Simulation summary

perovskite ZnGeO$_{3}$ (100) (space group Pnma, No. 62) (10.1 Å film) was studied in DFT (LDA), where its surface electron affinity equals 5.3 eV.